RuCrO4 (space group I4_1md) by r2SCAN+U -> interband ε2 (3 eV) 3.9, interband ε2 (5 eV) 6.1